CoGaSe3 (No. 62); r2SCAN; ΔE_hull 48 meV per atom; atomization energy per atom 3.51 eV/atom; ρ 5.41 g/cm³
CsIrTe2 (No. 166), [0001] axis strained uniaxially by +2.25%; PBEsol; strain energy E_s 2.124 meV per atom; applied uniaxial stress (σ > 0 for tension) 1.008 GPa
AgCl6MnV (No. 163); HSE06; maximum absolute local magnetic moment on Mn (atomic-sphere integration) 4.50 μB; maximum absolute local magnetic moment on V (atomic-sphere integration) 1.77 μB
K2Ni2O6Te (No. 12); r²SCAN+U; mean Bader atomic volume of potassium 17.9 Å3; mean Bader atomic volume of nickel 9.3 Å3; mean Bader atomic volume of tellurium 8.7 Å3; mean Bader atomic volume of oxygen 13.9 Å3
Ba2Bi3 (No. 12); PBEsol; DOS within ~0.4 eV of E_F 0.438 states/eV per atom; highest zone-center phonon frequency of the computed cell 109.5 cm⁻¹
AlSSbZn (No. 160); PET-OMat-S (machine-learned potential); lowest zone-center optical phonon frequency (negative if imaginary) 53.17 cm⁻¹
FeO4Ru (No. 14); r²SCAN+U; magnetization M 0.00 μB per atom
ordered Fr2Se0.5S2.5 (No. 8); PBEsol (remark: doubtful); mean high-frequency relative permittivity 4.536; directionally averaged long-wavelength refractive index 2.130
Se6TiZr2 (No. 12), electrons in the conduction band; HSE06 + SOC; peak thermoelectric power factor per relaxation time at 300 K 18 ×10¹⁰ W/(m K² s); peak thermoelectric power factor per relaxation time at 600 K 47 ×10¹⁰ W/(m K² s); peak thermoelectric power factor per relaxation time at 900 K 72 ×10¹⁰ W/(m K² s)
SnPbGe2Si8 (P1), +1.2% biaxial strain in the (010) plane; LDA (remark: doubtful: the gap is so narrow that the bands may be crossed or inverted); calculated electronic band gap 0.07 eV
BaSiF6 (R-3); r²SCAN+D3(BJ)-ATM (remark: without LO-TO splitting); top zone-centre optical mode 749 cm⁻¹
Ba2Ca2Sb2S (I4/mmm), electrons; r²SCAN + SOC (remark: The undoped crystal's own electrons and holes change the coefficient by 10 μV/K or more up to 10¹⁸ per cm³ at 900 K, and the second set's often at heavier doping and lower temperature too. Those values hang on the gap, and on giving electrons and holes the same relaxation time. r2SCAN usually makes a gap too narrow. HSE06 gives these bands a gap of 0.88 eV); Seebeck coefficient at 900 K and a carrier concentration of 1e+18 cm⁻³ -335 uV/K; Seebeck coefficient at 900 K and a carrier concentration of 1e+19 cm⁻³ -315 uV/K; Seebeck coefficient at 900 K and a carrier concentration of 1e+20 cm⁻³ -146 uV/K